Simulation summary

Pb2Si5O12 (I-4) | r²SCAN | magnetic moment 0.00 μB per formula unit